Computed values

With r2SCAN meta-GGA, we obtain for rhombohedral EuBO3 (No. 167) a unit-cell volume (hexagonal axes, Z = 6) of 379.8 Å³. Calculations on Zr2InC MAX phase (P63/mmc) with DFT (PBEsol) yield a unit-cell volume of 143.4 Å³ and a number of atoms in the cell of 8. Calculations on orthorhombic In5Si2 (No. 63) with DFT (PBEsol) yield a unit-cell volume (Z = 20) of 3387 Å³. With r2SCANh, we obtain for Mo a unit-cell volume of 31.12 Å³, a number of atoms in the cell of 2 and a volume per atom of 15.56 Å³. Calculations on orthorhombic Ba3AlP3 (No. 64) with r2SCAN meta-GGA yield a unit-cell volume (Z = 8) of 1719 Å³. With r2SCAN meta-GGA, we obtain for skutterudite NdPt4Ge12 a unit-cell volume (34 atoms) of 646.7 Å³. Calculations on ZnSiSe3 (R-3) with HSE06+D3(BJ) yield a unit-cell volume (hexagonal axes) of 604.2 Å³ and a number of atoms in the cell of 30. Calculations on tetragonal Mg4As2Se (No. 123) with DFT (PBEsol) yield a unit-cell volume of 158.2 Å³ and a number of atoms in the cell of 7. Calculations on C4SBr4 (Pc) with r2SCAN+rVV10 yield a unit-cell volume (Z = 2) of 395.3 Å³. With r2SCAN meta-GGA, we obtain for trigonal In5BN6 (No. 156) a unit-cell volume of 170.0 Å³, a number of atoms in the cell of 12 and a volume per atom of 14.17 Å³. With vdW-DF3-opt2, we obtain for rhombohedral Ca2BiSbO6 (No. 146) a unit-cell volume (hexagonal axes, 30 atoms) of 430.4 Å³ and a volume per atom of 14.35 Å³. Calculations on monoclinic GaVTe4 (No. 10) with PBE+D3(BJ) yield a unit-cell volume (Z = 1) of 153.5 Å³. Calculations on Cs2LiScCl6 (R-3m) with PET-MAD-S 1.6 (machine-learned potential) yield a unit-cell volume (hexagonal axes) of 1662 Å³ and a number of atoms in the cell of 60. Calculations on tetragonal BaSrRuSnO6 (No. 82) with DFT (PBE) yield a unit-cell volume (20 atoms) of 271.7 Å³ and a volume per atom of 13.58 Å³. With mBEEF, we obtain for D019 WIr3 a unit-cell volume (8 atoms) of 111.2 Å³. With DFT (PBEsol), we obtain for PuSb (Fm-3m) a unit-cell volume of 233.3 Å³ and a number of formula units Z of 4. With r2SCAN+SOC, we obtain for tetragonal CsRb3Ca4As2Sb2 (No. 107) a unit-cell volume of 927.8 Å³ and a number of formula units Z of 2. With r2SCAN meta-GGA, we obtain for SrRh4P3 (P4/mmm) a unit-cell volume of 133.5 Å³ and a number of formula units Z of 1. With r2SCAN meta-GGA, we obtain for cubic NaTl2BiF6 (No. 225) a unit-cell volume (40 atoms) of 717.2 Å³. Calculations on orthorhombic TiHf2TaSi4 (No. 47) with r2SCAN meta-GGA yield a unit-cell volume (Z = 1) of 129.7 Å³. Calculations on orthorhombic AgIn2Sn (No. 65) with DFT (PBE) yield a unit-cell volume of 201.7 Å³, a number of formula units Z of 2 and a volume per atom of 25.21 Å³. Calculations on orthorhombic Cs2IrOCl5 (No. 63) with r2SCAN meta-GGA yield a unit-cell volume of 1037 Å³ and a number of formula units Z of 4. Calculations on hexagonal Mg4Se3S (No. 186) with r2SCAN meta-GGA yield a unit-cell volume of 403.8 Å³ and a number of formula units Z of 2. With MACE-MPA-0 (machine-learned potential), we obtain for Nb (Im-3m) a unit-cell volume of 36.50 Å³ and a number of atoms in the cell of 2. With r2SCAN+rVV10, we obtain for orthorhombic Li2MnN2H2 (No. 72) a unit-cell volume of 236.9 Å³ and a number of atoms in the cell of 28. With r2SCAN+rVV10, we obtain for Ta2Ni7Se (P4/nmm) a unit-cell volume of 259.8 Å³ and a number of formula units Z of 2. Calculations on TaWIrPt5 (Amm2) with DFT (PBEsol) yield a unit-cell volume (Z = 2) of 241.6 Å³ and a volume per atom of 15.10 Å³. Calculations on monoclinic Pb3Sn2HgTe6 (No. 12) with DFT (PBEsol) yield a unit-cell volume of 751.8 Å³ and a number of formula units Z of 2. Calculations on orthorhombic LiAgPdH2 (No. 63) with DFT (PBE) (remark: doubtful: it relaxed to a cell whose proportions differ from the given one's by over 8%) yield a unit-cell volume (20 atoms) of 219.7 Å³. With r2SCAN meta-GGA, we obtain for triclinic Na4PbO4 (No. 2) a unit-cell volume of 278.1 Å³ and a number of atoms in the cell of 18. With DFT (PBE), we obtain for wurtzite MgTe a unit-cell volume (4 atoms) of 137.8 Å³ and a volume per atom of 34.46 Å³. Calculations on orthorhombic CdInGaO4 (No. 74) with MACE-MPA-0 (machine-learned potential) yield a unit-cell volume of 367.6 Å³ and a number of formula units Z of 4.